[r²SCAN+rVV10] La-ended La2SiO5(010) (X1 oxyorthosilicate type) covered by TiN(001) (remark: this method failed a lab check: a work of adhesion's change between two substrates): work of separation W_sep = 1.12 J/m², W_ad (capped at 2γ_metal) = 1.12 J/m², Young's contact angle = 112 degrees
[DFT (r2SCAN)] beta-silver orthovanadate: ab-plane effective electron mass = 0.69 m_e, electron effective mass m_e* along the c direction = 0.68 m_e
[DFT (r2SCAN)] Y2Au4InGa3 (P-4m2): rigidity modulus = 27.8 GPa, Young's modulus = 76.6 GPa, Poisson ratio (ν) = 0.38, crystallographic density D_x = 10.5 g/cc, bulk modulus of elasticity = 103 GPa, universal anisotropy index A^U = 0.17
[DFT (r2SCAN)] MgRhAl5 (P4/mmm): bare plasma frequency ω_pl = 5.24 eV, root-mean-square Fermi velocity = 7.55 ×10⁵ m/s, figure of merit ρ_0λ = 14.6 ×10⁻¹⁶ Ω m², lowest Drude plasma frequency = 5.20 eV, plasma frequency along the direction where it is highest = 5.32 eV, resistivity–mean free path product along the best axis = 13.3 ×10⁻¹⁶ Ω m²
[r²SCAN+rVV10] C18H15FO (Pc): electron density-of-states effective mass = 17 m_e, effective density of states in the conduction band at room temperature = 1.7e+21 cm⁻³, ΔE to next CB = 0.00 eV, hole mass = 4.9 m_e, m*_DOS,h = 3.9 m_e, effective density of states in the valence band at room temperature = 1.9e+20 cm⁻³
[DFT (r2SCAN)] Co3VSe2S2 (Cmm2) (remark: without LO-TO splitting): maximum zone-center phonon frequency (no LO-TO splitting) = 424 cm-1
[r²SCAN+rVV10] TlSbP2Se6 (P21) (remark: without LO-TO splitting): maximum zone-center phonon frequency (no LO-TO splitting) = 507 cm-1
[DFT (LDA)] PbCd2ZnSe4 (P1), P1 order with 58% unlike pairs (remark: doubtful: it includes the strain energy of another functional's geometry): E − E(Cm order, 46% unlike pairs) = -20.01 meV per atom
[DFT (r2SCAN)] Ba4ScRu3O12 (R-3m): net spin moment = 0.00 μ_B/atom
[DFT (r2SCAN)] BaMgF4 (barium magnesium tetrafluoride) (Cmc2_1), (110) facet, F-terminated, with Ba beneath: energy of occupied surface states above the valence band maximum = 0.53 eV, scalar surface stress ½ Tr f (positive if tensile) = 0.4 N/m
[r²SCAN+rVV10] orthorhombic Rb2PtS2(001) on top of tetragonal SnO2(100): work of separation W_sep = 0.716 J/m², shortest interfacial contact distance = 2.74 Å, interface dipole potential step ΔV = -4.12 eV
[HSE06 + spin-orbit coupling] Sr3SeS2 (Immm), conduction-band electrons: thermoelectric power at room temperature and a carrier density of 1e+18 cm⁻³ = -491 μV K⁻¹, thermoelectric power at room temperature and a carrier density of 1e+19 cm⁻³ = -296 μV K⁻¹, thermoelectric power at room temperature and a carrier density of 1e+20 cm⁻³ = -122 μV K⁻¹, thermoelectric power at room temperature and a carrier density of 1e+21 cm⁻³ = -29 μV K⁻¹